According to MACE-MPA-0 (machine-learned potential), ordered Si0.1Ge0.9 (R3m) has a volume of the conventional unit cell (hexagonal axes, 30 atoms) of 690.9 Å³ and a volume per atom of 23.03 Å³.
At the PET-OMat-S (machine-learned potential) level, LaZn2In intermetallic (Pmma) shows a volume of the conventional unit cell of 182.1 Å³, a number of atoms in the cell of 8 and a volume per atom of 22.76 Å³.
According to MACE-MPA-0 (machine-learned potential), yttrium aluminum indium nitride (YAl3InN5) (Imm2) has a volume of the conventional unit cell (Z = 2) of 215.1 Å³ and a volume per atom of 10.75 Å³.
At the r²SCAN level, La6RuPt2 (P21/c) shows a volume of the conventional unit cell (Z = 2) of 562.9 Å³.
At the r²SCAN level, Cd1 Ga1 P1 S1 (Pca21) shows a volume of the conventional unit cell (16 atoms) of 360.8 Å³.
According to PBEsol, HfTi2N2 (Immm) has a volume of the conventional unit cell of 120.8 Å³ and a number of atoms in the cell of 10.
At the RPBE level, ordered Cd0.5Hg0.5S0.875Se0.125 (Pm) shows a volume of the conventional unit cell (16 atoms) of 438.0 Å³.
According to LDA, Al3 As2 Ga1 P2 (Pmm2) has a volume of the conventional unit cell of 169.5 Å³ and a number of formula units Z of 1.
At the r2SCAN+rVV10 level, BaLa2C6 (I4/mmm) shows a volume of the conventional unit cell (Z = 2) of 333.0 Å³ and a volume per atom of 18.50 Å³.
According to HSE06, Mg4 Mn1 Se4 Te1 (I-4) has a volume of the conventional unit cell (Z = 2) of 552.6 Å³.
At the r²SCAN level, CmSbO4 (P21/c) shows a volume of the conventional unit cell of 317.0 Å³ and a number of atoms in the cell of 24.
At the PET-OMAD-S (machine-learned potential) level, magnesium mercury telluride (MgHgTe2) (P-4m2) shows a volume of the conventional unit cell of 135.8 Å³ and a number of formula units Z of 1.
According to r²SCAN, lithium vanadium oxide (Li2VO2) (P-3m1) has a volume of the conventional unit cell of 43.15 Å³, a number of atoms in the cell of 5 and a volume per atom of 8.630 Å³.
According to r²SCAN, magnesium nickel silicide (MgNiSi2) (Cmcm) has a volume of the conventional unit cell of 221.4 Å³ and a number of atoms in the cell of 16.
According to r²SCAN, As2 Ru3 Si1 Zr3 (P-62m) has a volume of the conventional unit cell of 145.5 Å³, a number of atoms in the cell of 9 and a volume per atom of 16.17 Å³.
At the r²SCAN level, tin lead silicide (Sn3Pb3Si2) (P3m1) shows a volume of the conventional unit cell of 266.3 Å³, a number of formula units Z of 1 and a volume per atom of 33.28 Å³.
At the HSE06 level, Ge1 Rb2 Se4 Zn1 (P42/mcm) shows a volume of the conventional unit cell of 442.0 Å³ and a number of atoms in the cell of 16.
According to HSE06, Bi2 O2 Se1 (I4/mmm) has a volume of the conventional unit cell of 183.9 Å³ and a number of formula units Z of 2.
According to rSCAN, hafnium silicide (HfSi) (Cmmm) has a volume of the conventional unit cell of 70.00 Å³, a number of formula units Z of 2 and a volume per atom of 17.50 Å³.
At the LDA level, IrPtGe2 (Pmn21) shows a volume of the conventional unit cell of 123.0 Å³ and a number of formula units Z of 2.
According to PBEsol, TiPtSi (Pnma) has a volume of the conventional unit cell (Z = 4) of 174.2 Å³.
At the PBEsol level, PtNiAl2 intermetallic (P4/mmm) shows a volume of the conventional unit cell (4 atoms) of 52.09 Å³.
At the r²SCAN level, Sr2Cu3AuAl4 intermetallic (P-4m2) shows a volume of the conventional unit cell (Z = 1) of 197.1 Å³ and a volume per atom of 19.71 Å³.
At the EAM (force field) level, lambda-Fe2W shows a volume of the conventional unit cell of 153.6 Å³, a number of formula units Z of 4 and a volume per atom of 12.80 Å³.
At the PBEsol level, SrIrCoSi2 (I-4m2) shows a volume of the conventional unit cell of 167.3 Å³ and a number of formula units Z of 2.
At the r2SCAN+SOC level, HfNbCS (P-6m2) shows a volume of the conventional unit cell (Z = 2) of 114.1 Å³.
At the r²SCAN level, BaZn2Ga2 intermetallic (I4/mmm) shows a volume of the conventional unit cell of 219.1 Å³ and a number of atoms in the cell of 10.
At the r2SCAN+rVV10 level, sodium niobium sulfide (NaNb2S4) (P2/m) shows a volume of the conventional unit cell of 140.4 Å³, a number of atoms in the cell of 7 and a volume per atom of 20.06 Å³.
At the r2SCAN+U+rVV10 level, lithium manganese chloride (LiMnCl4) (P-1) shows a volume of the conventional unit cell of 127.7 Å³, a number of atoms in the cell of 6 and a volume per atom of 21.28 Å³.
At the r²SCAN level, sodium titanium oxide (NaTi2O3) (P-3m1) shows a volume of the conventional unit cell (6 atoms) of 62.22 Å³.
According to PBEsol, potassium copper hydride (KCuH3) (I4/mcm) has a volume of the conventional unit cell of 222.5 Å³ and a number of formula units Z of 4.
According to PBE, TaMo intermetallic (Cmmm) has a volume of the conventional unit cell of 67.56 Å³ and a number of atoms in the cell of 4.